With G0W0+BSE, we obtain for Sn₂HfSiO₆ in No. 146 (under biaxial strain of -2% in the (0001) plane) (remark: doubtful: the k-points may have missed a band edge, or a crossing of bands) an exciton binding energy (lowest direct state) of 0.500 eV.
Calculations on C₈H₇NO₂ in No. 4 with G0W0+BSE yield an exciton binding energy (lowest direct state) of 2.400 eV and an E_opt (first bright exciton) of 3.662 eV.
Calculations on MgBi₂F₈ in No. 12 with G0W0+BSE yield an exciton binding energy (lowest direct state) of 1.553 eV, an E_opt (first bright exciton) of 6.969 eV and a n_BSE(589 nm) of 1.666.
Calculations on Sr₃Sc₂O₆ in No. 139 with HSE06+BSE yield an exciton binding energy (lowest direct state) of 0.722 eV and a n_BSE(589 nm) of 1.979.